DFT results

* Y6Rh2S (space group P21/c, no. 14): r2SCAN ρ × λ (worst axis) 39.7 ×10⁻¹⁶ Ω m², transport spin polarization Pt -14 %